First-principles data

Task: estimate the r2SCAN result for Rh2HfSi (space group Cmcm).
Answer: magnetic moment per formula unit 0.00 μB